- ZnB9N [R-3m, rhombohedral]: r2SCAN meta-GGA NN B–N separation 1.53 angstrom, nearest-neighbour B–B distance 1.69 angstrom, NN Zn–N separation 2.06 angstrom
- Cu2GeF6 [P42/mnm]: r2SCAN meta-GGA N(EF) 0.069 per eV per atom
- Hf2Fe2Al [Immm, orthorhombic]: r2SCAN meta-GGA magnetic moment per atom 0.00 μB/atom
- SrVO3 [P-1, triclinic], 600 K: r2SCAN+U force from third-order IFCs as % of that from second-order IFCs at classical thermal displacements 22, percentage contribution of four-phonon processes to the scattering of heat-carrying phonons 24, percentage of κ_lat carried by phonon coherences 30